Simulation summary

Ca₃Ti₂O₇ [I4/mmm]
functional: PET-MAD-S 1.6 (machine-learned potential)
unit cell volume: 287.8 Å³
number of atoms in the cell: 24
volume per atom: 11.99 Å³

FeAuF₆ [R3̄]
functional: r2SCAN+rVV10
unit cell volume (hexagonal axes, Z = 3): 308.3 Å³

Al2B2P3Sb [R3m]
functional: DFT (LDA)
unit cell volume (hexagonal axes): 412.4 Å³
number of formula units Z: 3

rock-salt ZrN [Fm-3m]
functional: vdW-DF-cx
unit cell volume (Z = 4): 95.62 Å³
volume per atom: 11.95 Å³

magnesium cyanamide [R3̄m]
functional: DFT-r2SCAN
unit cell volume (hexagonal axes, 12 atoms): 129.6 Å³

gallium phosphide
functional: AFQMC
unit cell volume: 160.7 Å³
number of atoms in the cell: 8

GeSb₂SeTe₃ [Imm2]
functional: SevenNet-0 (machine-learned potential)
unit cell volume (Z = 2): 456.5 Å³

In₄SbN₃ [Pm3̄m]
functional: DFT-r2SCAN
unit cell volume (Z = 1): 138.1 Å³
volume per atom: 17.27 Å³

NiAlP [F4̄3m]
functional: SOGGA11
unit cell volume: 171.2 Å³
number of formula units Z: 4

CsCl-type MnRh
functional: DFT (LDA)
unit cell volume (2 atoms): 25.93 Å³

Mn₂Co₄SiGe [P4/mmm]
functional: DFT-PBEsol
unit cell volume (8 atoms): 88.14 Å³

HfTi₃C₂N₂ [I4/mmm]
functional: PET-OMAD-S (machine-learned potential)
unit cell volume: 163.5 Å³
number of atoms in the cell: 16